r2SCAN+SOC run on ZrCu2Sn [Fm-3m] finished: conventional cell volume (Z = 4) = 262.8 Å³, volume per atom = 16.43 Å³